Simulation summary

## Bi2 Hg2 Li1 Na1 (P-4m2)
PET-OMAD, quasi-harmonic to first order, at constant pressure, on a structure that the potential relaxed and DFT didn't results
MLIP-predicted specific heat at constant pressure at 300 K: 152.4 J/(mol K)

## Al3Pt (Pm-3n)
PET-OMAD-S (machine-learned potential) results
lowest zone-center optical phonon frequency (negative if imaginary): 96.10 cm^-1
linear CTE α_avg (300 K): 19.25 ×10⁻⁶ K⁻¹
Grüneisen parameter at 300 K: 2.890
Cp(300 K): 95.48 J/(mol K)
S_298.15: 133.12 J/(mol K)